amorphous MgAl2O4, electrons trapped by the film itself / DFT-HSE06 (remark: this method failed its lab check; a learned potential made the glass; often metastable) / σ[ε(0/-1)] over sites, level referenced to the VBM 0.22 eV / σ[ε(-1/-2)] over sites, level referenced to the VBM 0.16 eV / σ[ε(0/-2)] over sites, level referenced to the VBM 0.14 eV
ZrAlO glass (atomic ratio Zr:Al:O = 18.2:18.2:63.6), S replacing O (S<sub>O</sub>) / DFT-HSE06 (remark: this method failed its lab check; a learned potential made the glass) / σ[ε(+2/+1)] over sites, level referenced to the VBM 0.26 eV / σ[ε(+1/0)] over sites, level referenced to the VBM 0.11 eV / σ[ε(+2/0)] over sites, level referenced to the VBM 0.17 eV
InGaZnO glass (atomic ratio In:Ga:Zn:O = 14.3:14.3:14.3:57.1), Fe replacing In (Fe<sub>In</sub>) / DFT-HSE06 (remark: this method failed its lab check; a learned potential made the glass) / σ[ε(+1/0)] over sites, level referenced to the VBM 0.29 eV
TiO glass (atomic ratio Ti:O = 33.3:66.7), Fe interstitial defect (Fe<sub>i</sub>) / DFT-HSE06 (remark: this method failed its lab check; a learned potential made the glass; the carrier often lies away from the defect) / σ[ε(+2/+1)] over sites, level referenced to the VBM 0.10 eV / σ[ε(+1/0)] over sites, level referenced to the VBM 0.09 eV